DFT results

Formula & Space group & Method & Remark & net magnetic moment per f.u. [μB] \\
\hline
TaWCo6 & P-6m2 & DFT (PBE) & other calculations of this phase find no net moment & 1.84 \\
Ir3PdFe3 & R3 & DFT (PBE) & another spin order may be lower & 8.07 \\
Mn5Ga & Cmmm & DFT (r2SCAN) & - & 0.00 \\
Ru2AgNi3 & Pm & DFT (r2SCAN) & another spin order may be lower & 5.21 \\
hexagonal LaNi₃B₂ & P6/mmm & DFT (PBE) & - & 0.00 \\
hexagonal Co₃Ni & P6₃/mmc & DFT (r2SCAN) & - & 5.99 \\
monoclinic divanadium pentoxide (V₂O₅) & C2/m & r2SCAN+U+rVV10 & - & 0.00 \\
NpTe & Fm-3m & OFR2 & other calculations of this phase find no net moment & 4.43 \\
tetragonal NbSiSb & P4/nmm & DFT (r2SCAN) & - & 0.00 \\
monoclinic Li₄CoSnO₆ & C2 & r2SCAN+U & - & 0.00 \\
LiH & R3m & DFT (PBE) & - & 0.00 \\
orthorhombic La₃CoSi₂ & Pnma & DFT (r2SCAN) & the magnetic order is undecided & 0.00 \\